Calculations on BaAg6Te4 [Cm] with r²SCAN+rVV10 yield a number of electrons in occupied 4d states per Ag atom of 9.9, an occupied Ag 4d band center relative to the valence band maximum of -4.42 eV, a number of electrons in occupied 5p states per Ba atom of 6.0, an occupied Ba 5p band center relative to the valence band maximum of -13.80 eV, a number of electrons in occupied 5s states per Te atom of 1.8 and an occupied Te 5s band center relative to the valence band maximum of -11.41 eV.
With r²SCAN, we obtain for Y2PtAuAl4 [Amm2] a number of electrons in occupied 3p states per Al atom of 2.3 and an E_F-referenced center of mass of the occupied Al 3p partial DOS of -3.24 eV.
With r²SCAN+rVV10, we obtain for triclinic C12H12AgCuN3O7 [P-1, #2] a number of electrons in occupied 4d states per Ag atom of 9.8, an occupied Ag 4d band center relative to the valence band maximum of -1.98 eV, a number of electrons in occupied 3d states per Cu atom of 9.2, an occupied Cu 3d band center relative to the valence band maximum of -2.19 eV, a number of electrons in occupied 2p states per C atom of 2.6 and an occupied C 2p band center relative to the valence band maximum of -5.48 eV.
With r²SCAN+rVV10, we obtain for YSnTe3 [C2/m] a number of electrons in occupied 5p states per Te atom of 4.4 and an E_F-referenced center of mass of the occupied Te 5p partial DOS of -2.78 eV.